{"formula": "RbBeCl3", "sg": "Cmc21", "xc": "r2SCAN+rVV10 shifted to the HSE06 gap", "static refractive index n(0)": 1.65, "ε_inf": 2.71, "refractive index at 589 nm": 1.66, "double refraction at long wavelengths": 0.015, "Δn(589 nm)": 0.016, "Abbe value": 56}